First-principles data

| compound | symmetry | system | functional | remark | surface energy [J/m²] |
|---|---|---|---|---|---|
| LiAg₇ | No. 123 | (100)-oriented surface | r2SCAN | - | 0.95 |
| HfTi₂VO₈ | No. 71 | (010)-oriented surface, 9.8 Å film | HSE06 | doubtful: it includes the strain energy of another functional's geometry | 0.65 |
| Pd₂Al | No. 62 | (001)-oriented surface, 11.7 Å film | PET-OMAD-S (machine-learned potential) | - | 1.83 |
| Ti2MoC3 | Pnma | (010) surface, ending in Ti2MoC3 over Ti2MoC3 | r2SCAN | - | 1.44 |
| Nb4W3 | Cm | (010) surface, 4.8 Å film | PET-OMAD-S (machine-learned potential) | - | 3.14 |
| Ti₂GeSe | No. 51 | (011)-oriented surface | r2SCAN+rVV10 | - | 1.42 |
| Ca₃HgO₄ | No. 59 | (100)-oriented surface | r2SCAN+rVV10 | - | 0.75 |
| AgBi₂S₃F | No. 11 | (010)-oriented surface, 7.9 Å film | r2SCAN | - | 0.34 |
| CsHg₅Cl₁₁ | No. 12 | (11-1)-oriented surface, top layer a half layer of CsCl₂, then Cl | r2SCAN+rVV10 | - | 0.20 |
| BaMnB₂O₅ | No. 14 | (100)-oriented surface, top layer O, then Ba | r2SCAN+U | - | 0.86 |
| Ba₆Ni₅O₁₅ | No. 155 | (11-23)-oriented surface | r2SCAN | may be polar | 1.05 |
| LaNi₂Zn₅ | No. 71 | (010)-oriented surface, 10.8 Å film | HSE06 | doubtful: it includes the strain energy of another functional's geometry | 1.15 |
| HfFe₂Si₂ | No. 57 | (011)-oriented surface | r2SCAN | - | 1.85 |
| Y₅Ge₃C | No. 193 | (11-22)-oriented surface | PBEsol | - | 1.20 |
| TaWC₂ | No. 194 | (10-11)-oriented surface | r2SCAN | - | 2.87 |
| SrNiSi₃ | No. 107 | (100)-oriented surface, 12.4 Å film | PBEsol | - | 1.07 |
| AuCu | No. 141 | (101)-oriented surface, 10.3 Å film | PBEsol | - | 1.65 |
| RuSb | No. 62 | (210)-oriented surface | PBEsol | - | 1.55 |
| cubic SrTiO₃ | No. 221 | (110)-oriented surface | r2SCAN | - | 1.22 |
| K₂TiHF₇ | No. 11 | (012)-oriented surface | r2SCAN+U+rVV10 | - | 0.30 |
| Ba5Nb2O9(O2) | C2/c | (111) surface | r2SCAN | - | 0.83 |
| Ni₄H₃ | No. 65 | (021)-oriented surface | r2SCAN | - | 1.54 |
| Fe₂SiO₄ | No. 70 | (101)-oriented surface | r2SCAN | perhaps lowered by a distortion | 0.31 |
| NaGe₃P₃ | No. 26 | (010)-oriented surface, top layer NaP, then Ge | r2SCAN | - | 0.31 |
| Hf₆Zr₃N | No. 36 | (331)-oriented surface | r2SCAN | - | 1.97 |
| Cu2P | Fm-3m | (110) surface | r2SCAN+rVV10 | - | 1.26 |
| Sr₅Hg₂ | No. 15 | (11-1)-oriented surface | PBEsol | - | 0.47 |
| Ti₅Si₃N | No. 193 | (10-10)-oriented surface | r2SCAN | - | 2.27 |
| Ca₂MgRuO₆ | No. 14 | (10-1)-oriented surface, top layer O, then O | r2SCAN | - | 1.13 |
| Ag₂HgGeTe₄ | No. 121 | (103)-oriented surface | r2SCAN+D4 | - | 0.38 |
| Sc₂Al₅Si | No. 123 | (113)-oriented surface | PBEsol | - | 1.25 |
| MgNiN | No. 123 | (110)-oriented surface, 6.6 Å film | PBEsol+SOC | - | 0.88 |